Simulation summary

r2SCAN+rVV10 with HSE06 band edges gives Fm-3m CdF2(111) on F-43m AlP(111)A, fit 2 a valence offset (film less substrate) of -4.41 eV and a conduction offset (film less substrate) of -1.45 eV.